Computed values

TlBF4 (thallium tetrafluoroborate) in Pnma / DFT-r2SCAN / r2SCAN gap without SOC: 6.13 eV
Mg2Sn3S5 in R-3m / DFT-PBEsol (remark: without LO-TO splitting) / top zone-centre optical mode: 322 1/cm
La6PtSe5 in C2/m / DFT-HSE06 / calculated band-gap energy: 0.00 eV
GeV2O6 in P-1 / r²SCAN+U / EFG tensor eigenvalue Vzz for Ge: -3.59 ×10²¹ V/m² / Ge-site field-gradient asymmetry parameter: 0.58 / magnitude of e²qQ/h at the Ge site: 17.0 MHz / highest Ge NQR frequency: 2.76 MHz / EFG tensor eigenvalue Vzz for V: 3.65 ×10²¹ V/m² / V-site field-gradient asymmetry parameter: 0.26
Al2O9Sr3W in P-3m1 / DFT-r2SCAN / electron Fröhlich coupling constant: 3.06 / electron polaron binding energy Ep: 245 meV / hole–LO-phonon Fröhlich coupling αh: 3.26 / Eb (hole polaron): 262 meV
AsLi2S4Sb in Imma / DFT-r2SCAN / V/N: 19.2 Å^3/atom
CaF2-type Ga2Pt / SevenNet-0 (machine-learned potential) / lowest zone-centre optic mode frequency (negative when imaginary): 130.9 1/cm
CuGa8In2 in P4/mmm / DFT-r2SCAN / width of the hyperbolic frequency range: 0.00 eV / ⟨ε2^inter⟩ (800–2500 nm): 94
GaAs (gallium arsenide), vacancy-Sn pair (VGa–SnGa) / DFT-HSE06 (remark: Sn_Ga–v_Ga can rearrange into a lower defect; v_Ga can rearrange into a lower defect) / pair binding energy for EF at the VBM (positive means attraction): 0.22 eV / pair binding energy for EF at midgap (positive means attraction): 0.91 eV / pair binding energy for EF at the CBM (positive means attraction): 0.93 eV / pair binding energy for neutral defects (positive means attraction): 1.57 eV
MoO2 in I4/m / r²SCAN+U / bulk modulus B0: 131 GPa
ordered Mg0.5Cd0.5O in I-42d / DFT-r2SCAN / max. EO coefficient rij: 2.75 pm/V / largest product of the cubed refractive index and the Pockels coefficient: 21.0 pm/V / largest n³r divided by the dielectric constant along the field: 2.74 pm/V
Ge4Mn2O12Zr in P4/nbm / r²SCAN+U / one-dimensional r.m.s. amplitude of vibration of manganese atoms at 0 K: 0.046 Å / one-dimensional r.m.s. amplitude of vibration of zirconium atoms at 0 K: 0.032 Å / one-dimensional r.m.s. amplitude of vibration of germanium atoms at 0 K: 0.035 Å / one-dimensional r.m.s. amplitude of vibration of oxygen atoms at 0 K: 0.055 Å
ordered K0.2Na0.8Br in C2/m / r²SCAN+rVV10 shifted to the HSE06 gap / photon energy at which the direct absorption coefficient reaches 1 μm⁻¹: 5.47 eV / calculated blueshift of the absorption onset from the bandgap: 0.01 eV / photon energy at which the direct absorption coefficient reaches 10 μm⁻¹: 6.21 eV / absorption coefficient at 589 nm from direct transitions: 0.00 per μm / theoretical maximum power conversion efficiency of a 0.5 μm thick solar cell from direct absorption: 0.0 %
AsLa6Sn2Te3 in C2/m / r²SCAN+rVV10 / V/N: 33.9 Å^3/atom
GaIrO7Sr3 in Cm / DFT-r2SCAN / shortest Ir–O distance: 1.91 Å / shortest Ga–O distance: 1.92 Å / shortest Sr–O distance: 2.35 Å
Ag2AsS4Tl in I222 / r²SCAN+SOC (remark: doubtful: it includes the strain energy of another functional's geometry) / formation energy from the elements: -0.23 eV/atom